Computed values

Y6ZnIn2 (space group P-62m) / r²SCAN / field gradient Vzz (Zn): 3.62 ×10²¹ V/m² / field gradient's asymmetry (Zn): 0.00 / quadrupole coupling size (Zn): 10.7 MHz / highest NQR line (Zn): 3.21 MHz / field gradient Vzz (In): 17.6 ×10²¹ V/m² / field gradient's asymmetry (In): 0.00
La4AuTeSe2 (space group P2/m) / r2SCAN+rVV10 / field gradient Vzz (Te): 2.61 ×10²¹ V/m² / field gradient's asymmetry (Te): 0.30
LaY4Al (space group P4/mmm) / r²SCAN / field gradient Vzz (La): -3.83 ×10²¹ V/m² / field gradient's asymmetry (La): 0.44 / quadrupole coupling size (La): 19.1 MHz / highest NQR line (La): 4.01 MHz / field gradient Vzz (Al): -1.24 ×10²¹ V/m² / field gradient's asymmetry (Al): 0.12
Pd4SnGe (space group Pnma) / r²SCAN / field gradient Vzz (Sn): 12.8 ×10²¹ V/m² / field gradient's asymmetry (Sn): 0.40 / field gradient Vzz (Ge): -2.57 ×10²¹ V/m² / field gradient's asymmetry (Ge): 0.54 / quadrupole coupling size (Ge): 12.2 MHz / highest NQR line (Ge): 1.98 MHz
MgPt7Bi2P2 (space group I4/mmm) / r²SCAN / field gradient Vzz (Mg): 0.00 ×10²¹ V/m² / field gradient Vzz (Bi): -16.8 ×10²¹ V/m² / field gradient's asymmetry (Bi): 0.00 / quadrupole coupling size (Bi): 171 MHz / highest NQR line (Bi): 28.6 MHz / field gradient Vzz (P): -2.02 ×10²¹ V/m²
Sc2ZrNi9 (space group P63/mmc) / r²SCAN / field gradient Vzz (Sc): 0.21 ×10²¹ V/m² / field gradient's asymmetry (Sc): 0.00 / quadrupole coupling size (Sc): 1.10 MHz / highest NQR line (Sc): 0.236 MHz / field gradient Vzz (Zr): 7.86 ×10²¹ V/m² / field gradient's asymmetry (Zr): 0.00
Ba11Sr4 (space group P42/mnm) / r²SCAN / field gradient Vzz (Sr): 1.24 ×10²¹ V/m² / field gradient's asymmetry (Sr): 0.55 / quadrupole coupling size (Sr): 9.12 MHz / highest NQR line (Sr): 1.48 MHz
PtRhSbO6 (space group P-31c) / r²SCAN / field gradient Vzz (O): -16.2 ×10²¹ V/m² / field gradient's asymmetry (O): 0.25 / quadrupole coupling size (O): 10.0 MHz / highest NQR line (O): 2.96 MHz